DFT results

Ca3Er2UN6 (space group C2/m)
functional: HSE06 hybrid DFT
remark: 4f levels left out
theoretical Eg (direct): 2.83 eV
theoretical band gap with SOC: 2.57 eV
theoretical direct gap Eg,dir with spin-orbit coupling included: 2.61 eV

K3LiP2O7 (space group C222_1)
functional: GW (G₀W₀@r²SCAN)
theoretical Eg (direct): 8.70 eV
QP weight at the VBM: 0.81
quasiparticle renormalization factor Z at the CBM: 0.88

cubic diamond (C)
functional: r2SCAN meta-GGA
theoretical Eg (direct): 5.86 eV
measured: smallest direct gap = 7.3 eV (diamond, 298 K)

Na2Ga2GeSe6 (space group Fdd2)
functional: HSE06 hybrid DFT
theoretical Eg (direct): 2.85 eV
theoretical band gap with SOC: 2.81 eV

Li2ThSnS4 (space group P2/m)
functional: r2SCAN meta-GGA
theoretical Eg (direct): 1.42 eV
theoretical band gap with SOC: 1.24 eV

Na2PrHoSe4 (space group P2/m)
functional: HSE06 hybrid DFT
remark: 4f levels left out
theoretical Eg (direct): 2.52 eV

BaCe(PO4)2 (space group C2)
functional: HSE06 hybrid DFT
theoretical Eg (direct): 3.06 eV
theoretical band gap with SOC: 2.90 eV
theoretical direct gap Eg,dir with spin-orbit coupling included: 2.94 eV

CaCuTi(PO4)3 (space group R3c)
functional: HSE06 hybrid DFT
theoretical Eg (direct): 2.33 eV

CdO (space group P3m1)
functional: HSE06 hybrid DFT
theoretical Eg (direct): 1.05 eV
theoretical band gap with SOC: 1.03 eV
theoretical direct gap Eg,dir with spin-orbit coupling included: 1.03 eV
measured: CdO (Fm-3m): optical gap = 2.5 eV; CdO (rocksalt, Fm-3m): smallest direct gap = 2.3 eV (optical band gap)

BiAsO4 (space group I4_1/amd)
functional: HSE06 hybrid DFT
theoretical Eg (direct): 4.93 eV
theoretical band gap with SOC: 4.02 eV
theoretical direct gap Eg,dir with spin-orbit coupling included: 4.07 eV

ZnBeSi2N4 (space group I-4)
functional: HSE06 hybrid DFT
theoretical Eg (direct): 4.97 eV

K3LuV2O8 (space group P-3m1)
functional: GW (G₀W₀@r²SCAN)
theoretical Eg (direct): 6.12 eV
QP weight at the VBM: 0.75
quasiparticle renormalization factor Z at the CBM: 0.76
theoretical band gap with SOC: 5.98 eV
theoretical direct gap Eg,dir with spin-orbit coupling included: 6.05 eV

Cu3AuF8 (space group P-1)
functional: HSE06 hybrid DFT
theoretical Eg (direct): 3.02 eV
theoretical band gap with SOC: 2.79 eV

scheelite-type LiGdF4
functional: rev-vdW-DF2
theoretical Eg (direct): 5.02 eV

Ba3CaP2N6 (space group P-3m1)
functional: HSE06 hybrid DFT
theoretical Eg (direct): 1.64 eV
theoretical band gap with SOC: 1.65 eV

Cs2PuI2Cl4 (space group C2/m)
functional: r²SCAN+U
theoretical Eg (direct): 1.22 eV
theoretical band gap with SOC: 1.08 eV

BiCrF5 (space group C2/c)
functional: r²SCAN+U
theoretical Eg (direct): 2.14 eV
theoretical band gap with SOC: 1.53 eV

ZnMnSnO4 (space group P4_122)
functional: HSE06 hybrid DFT
theoretical Eg (direct): 1.84 eV

Mg2GeTe4 (space group Pnma)
functional: HSE06 hybrid DFT
theoretical Eg (direct): 1.24 eV

ZnNiCrO4 (space group Imma)
functional: HSE06 hybrid DFT
theoretical Eg (direct): 0.51 eV

RbCeNiS3 (space group Cmcm)
functional: HSE06 hybrid DFT
theoretical Eg (direct): 1.56 eV

Mg3Mn2(CN2)5 (space group C2/m)
functional: HSE06 hybrid DFT
theoretical Eg (direct): 4.07 eV

C16H12Br2CuN4 (space group P-1)
functional: r²SCAN+rVV10
theoretical Eg (direct): 1.08 eV

LaAg(SeO4)2 (space group P-1)
functional: HSE06 hybrid DFT
theoretical Eg (direct): 4.54 eV
theoretical band gap with SOC: 4.20 eV